Crystal	Symmetry	Case	Method	Remark	Result
P-3m1 Ta2C(0001) on I4/mcm Zr2Si(211), fit 2	-	-	r2SCAN+rVV10	-	work of separation 4.47 J/m²; shortest distance across 2.55 Å; contact potential 0.992 eV
TlSb4F13	I-4	-	r²SCAN	-	electronic permittivity 2.76; refractive index 1.66; birefringence 0.028; reflectance below the gap 0.062; electronic polarisability 26.5 Å³ per formula unit; highest polar longitudinal frequency 584 cm-1
YCd4O(BO3)3	Cm	-	r²SCAN	-	switching barrier upper bound 332 meV/atom; ideal switching field upper bound 226 MV/cm; non-polar reference's energy above the crystal 332 meV/atom
Ca4BiTe2I	I4/mmm	neutral I on the Ca site (I_Ca) (next to 2 Bi, 2 I and 2 Te), 32 atoms per supercell	PBEsol	doubtful	net spin moment of the cell 0.251 μB; largest spin moment on one atom 0.089 μB
AgZnPO4	I-4	-0.8% (001) biaxial strain	HSE06	-	calculated band gap 3.81 eV
Cs2MnSnTe4(0 0 1) surface	Fddd	outermost layer Cs, subsurface 2 Te	r2SCAN+rVV10	-	moment within spheres of topmost atoms (Mn) 4.37 μB
Mg2SnVO6	P1	-	r2SCAN+U shifted to the HSE06 gap	-	refractive index at 589 nm (at 48° from c) 2.04; refractive index at 589 nm (at 21° from b) 2.07; refractive index at 589 nm (at 23° from a) 2.14
Hf28.8Mg6.8O64.4 glass	-	-	r²SCAN	a learned potential made the glass	static dielectric constant 18.318
BaNiSbH2	P6_3/mmc	-	r²SCAN	-	field gradient Vzz (Ba) 0.77 ×10²¹ V/m²; field gradient's asymmetry (Ba) 0.00; quadrupole coupling size (Ba) 4.38 MHz; highest NQR line (Ba) 2.19 MHz; field gradient Vzz (Ni) 0.23 ×10²¹ V/m²; field gradient's asymmetry (Ni) 0.00
GeAsF5	P1	-	r2SCAN+rVV10	doubtful: two programs disagree under rev-vdW-DF2	lattice constant a 4.784 Å
C14H7N3O6	P2/c	-	r2SCAN with spin–orbit coupling	-	valence spin splitting 0.00 meV; valence spin splitting coefficient α 0.00 eV Å; conduction spin splitting 0.00 meV; conduction spin splitting coefficient α 0.00 eV Å
arsenopyrite-type OsAsS	-	-	r2SCAN+rVV10	-	shear modulus 131 GPa; Young's modulus 319 GPa
groutite (MnO(OH))	-	at a temperature of 300 K	r2SCAN+U	-	cubic forces at classical thermal displacements percent of harmonic 17; four phonon percent of heat carrying phonons scattering 10; tunnelling percent of conductivity 1
AgMnP2O7	P2_1/c	-	r2SCAN+U	-	volume 11.9 Å³/atom
CaNi2PaO6	P2_1	-	r2SCAN+U	-	calculated band gap 0.74 eV
Ca2ZnSnO5	Cmc2_1	at a temperature of 300 K	r²SCAN	-	frequency below which heat is carried in 100 nm grains (50%) 107 cm-1; frequency below which heat is carried in 100 nm grains (90%) 258 cm-1
MnTeS2	P2/m	-	r2SCAN+rVV10	-	mean Bader basin volume (Mn) 8.8 Å³; mean Bader basin volume (Te) 37.2 Å³; mean Bader basin volume (S) 23.7 Å³
V6Mo(11-20) surface	R-3	thickness t = 16.7 Å	PBEsol	-	density of states within about 0.2 eV of the Fermi level 1.458 states/eV per atom
AgIn3Sn2Se8	R3m	-	r2SCAN+rVV10	-	states at the Fermi level 0.18 per eV per atom
KBa2USe5	Immm	-	r2SCAN+rVV10	-	magnetic moment 0.00 μB/atom
PbAs2O6	P-31m	Mn atom occupying an As lattice site (Mn_As)	r2SCAN with HSE06 band edges	further charges may be stable	transition level above valence band (-1/-2) 3.03 eV; transition level below conduction band (-1/-2) 0.83 eV
Be(NH3)2Cl2	P2_1/c	-	r2SCAN+rVV10	-	electron mass (at 12° from the normal to the bc plane) 0.47 m_e; electron mass (across that direction) 0.46 m_e
LiNbO3-type ZnGeO3	-	positive charge carriers (holes)	r2SCAN with spin–orbit coupling	-	Seebeck coefficient at 600 K (doping 1e+18 per cm³) 800 μV/K; Seebeck coefficient at 600 K (doping 1e+19 per cm³) 601 μV/K; Seebeck coefficient at 600 K (doping 1e+20 per cm³) 403 μV/K; Seebeck coefficient at 600 K (doping 1e+21 per cm³) 208 μV/K
MgAl2Si2	P-3m1	-	r²SCAN	-	quadrupole coupling size (Al) 2.11 MHz; highest NQR line (Al) 0.632 MHz; field gradient Vzz (Si) 1.09 ×10²¹ V/m²; field gradient's asymmetry (Si) 0.00
Mg3PdZn2	Cmmm	-	r²SCAN	-	states at the Fermi level per eV per atom of its element (Pd 4d) 0.13; states at the Fermi level per eV per atom of its element (Zn 3d) 0.004
C10H10Cu3N4O12	P21/c	-	r2SCAN+rVV10	-	elastic constant (C11) 145 GPa; elastic constant (C12) 54.1 GPa; elastic constant (C13) 16.0 GPa; elastic constant (C22) 108 GPa; elastic constant (C23) 27.4 GPa; elastic constant (C33) 23.5 GPa
Sc2CoCuIn4	Amm2	-	r²SCAN	-	elastic constant (C44) 36.5 GPa; elastic constant (C55) 56.0 GPa; elastic constant (C66) 80.1 GPa
ThNBr	P4/nmm	-	r2SCAN+rVV10	-	energy above hull 0.0 meV/atom; cohesive energy 6.48 eV/atom; density 8.52 g/cm³; formation energy with spin-orbit coupling -2.263 eV/atom
YZr2NiCu2Al3	Amm2	-	r²SCAN	-	mean interband ε2 from 800 to 2500 nm 35
Co2Ni7	P-31m	-	r²SCAN	-	site moments (Co) 1.99 μB
Ba2WO4	I4/mmm	-	r²SCAN	-	lowest optical phonon at the zone centre (negative if imaginary) 92.37 cm⁻¹
monoclinic PrAl3(BO3)4(1 1 -1) surface	-	outermost layer 2 O, subsurface O, Al, O and B3O2	r²SCAN	4f levels left out	filled surface states above valence top 0.64 eV; tensile surface stress averaged over directions 2.8 N/m